[DFT (r2SCAN)] monoclinic Co3 Ge1 Zr4 (space group Pm, no. 6): zirconium 4d occupation number per atom = 3.1, band center ε_4d − EF of occupied Zr states = -2.04 eV, cobalt 3d occupation number per atom = 7.8, band center ε_3d − EF of occupied Co states = -1.93 eV, germanium 4s occupation number per atom = 1.4, band center ε_4s − EF of occupied Ge states = -9.20 eV
[DFT (r2SCAN)] Ba2Cu3Zn (space group Fmmm): barium 5p occupation number per atom = 6.0, band center ε_5p − EF of occupied Ba states = -13.93 eV, copper 3d occupation number per atom = 9.9, band center ε_3d − EF of occupied Cu states = -2.91 eV, zinc 3d occupation number per atom = 10, band center ε_3d − EF of occupied Zn states = -7.56 eV
[DFT (r2SCAN)] orthorhombic Au4 Ba1 Si1 (space group Cmcm, no. 63): barium 5p occupation number per atom = 6.0, band center ε_5p − EF of occupied Ba states = -13.57 eV, gold 5d occupation number per atom = 9.7, band center ε_5d − EF of occupied Au states = -4.67 eV, silicon 3p occupation number per atom = 3.2, band center ε_3p − EF of occupied Si states = -3.82 eV
[r²SCAN+rVV10] monoclinic C11H12O7S (space group P2_1/m, no. 11): carbon 2p occupation number per atom = 2.7, occupied C 2p band center relative to the valence band maximum = -4.56 eV, hydrogen 1s occupation number per atom = 0.6, occupied H 1s band center relative to the valence band maximum = -5.36 eV, oxygen 2p occupation number per atom = 4.7, occupied O 2p band center relative to the valence band maximum = -3.17 eV
[DFT (r2SCAN)] monoclinic silver hexafluorogermanate (Ag2GeF6) (space group P2_1/c, no. 14): silver 4d occupation number per atom = 10, occupied Ag 4d band center relative to the valence band maximum = -0.51 eV, germanium 4s occupation number per atom = 0.5, occupied Ge 4s band center relative to the valence band maximum = -8.60 eV, germanium 4p occupation number per atom = 0.7, occupied Ge 4p band center relative to the valence band maximum = -5.90 eV
[DFT (r2SCAN)] tetragonal Cu6 Nb1 Se8 V1 (space group P-42m, no. 111): selenium 4p occupation number per atom = 4.6, occupied Se 4p band center relative to the valence band maximum = -3.39 eV
[r²SCAN+rVV10] tetragonal Ag3 Mg1 Sb4 Sr2 (space group P-4m2, no. 115): silver 4d occupation number per atom = 9.8, band center ε_4d − EF of occupied Ag states = -5.47 eV, antimony 5s occupation number per atom = 1.8, band center ε_5s − EF of occupied Sb states = -9.74 eV, antimony 5p occupation number per atom = 4.3, band center ε_5p − EF of occupied Sb states = -3.14 eV
[DFT (r2SCAN)] tetragonal Mo1 Nb6 Zn1 (space group I4/mmm, no. 139): niobium 4d occupation number per atom = 4.3, band center ε_4d − EF of occupied Nb states = -1.89 eV, molybdenum 4d occupation number per atom = 5.4, band center ε_4d − EF of occupied Mo states = -1.96 eV, zinc 3d occupation number per atom = 9.9, band center ε_3d − EF of occupied Zn states = -7.24 eV
[DFT (r2SCAN)] tetragonal Mg1 Mn2 S4 (space group I4_1/amd, no. 141): manganese 3d occupation number per atom = 5.2, band center ε_3d − EF of occupied Mn states = -3.49 eV, sulfur 3p occupation number per atom = 5.0, band center ε_3p − EF of occupied S states = -3.36 eV
[DFT (r2SCAN)] orthorhombic In1 La3 O6 (space group Cmc2_1, no. 36): lanthanum 5d occupation number per atom = 1.1, occupied La 5d band center relative to the valence band maximum = -1.74 eV, lanthanum 4f occupation number per atom = 0.2, occupied La 4f band center relative to the valence band maximum = -0.89 eV, indium 5s occupation number per atom = 0.6, occupied In 5s band center relative to the valence band maximum = -4.26 eV
[DFT (r2SCAN)] monoclinic Cd3 K1 Na1 O4 (space group Cm, no. 8): potassium 3p occupation number per atom = 6.0, occupied K 3p band center relative to the valence band maximum = -12.75 eV, cadmium 4d occupation number per atom = 9.9, occupied Cd 4d band center relative to the valence band maximum = -6.73 eV, oxygen 2p occupation number per atom = 5.3, occupied O 2p band center relative to the valence band maximum = -1.56 eV
[DFT (r2SCAN)] Li3CeSc2Se6 (space group C2/m): cerium 5d occupation number per atom = 1.9, cerium 4f occupation number per atom = 1.3, occupied Ce 4f band center relative to the valence band maximum = -0.27 eV, scandium 3d occupation number per atom = 1.6, selenium 4p occupation number per atom = 4.9, occupied Se 4p band center relative to the valence band maximum = -3.19 eV